Simulation summary

Within r2SCAN meta-GGA, intermetallic La3AgSn3 (space group C2/m, monoclinic) is found to have an elastic stiffness constant C11 of 107 GPa, an elastic stiffness constant C12 of 42.8 GPa, an elastic stiffness constant C13 of 24.3 GPa, an elastic stiffness constant C22 of 99.6 GPa, an elastic stiffness constant C23 of 47.5 GPa and an elastic stiffness constant C33 of 110 GPa.
rhodium tin sulfide (RhSnS) (space group P21/c, monoclinic) was studied in r2SCAN meta-GGA, where its elastic stiffness constant C11 equals 225 GPa, its elastic stiffness constant C12 equals 78.7 GPa, its elastic stiffness constant C13 equals 69.5 GPa, its elastic stiffness constant C22 equals 253 GPa, its elastic stiffness constant C23 equals 66.9 GPa and its elastic stiffness constant C33 equals 226 GPa.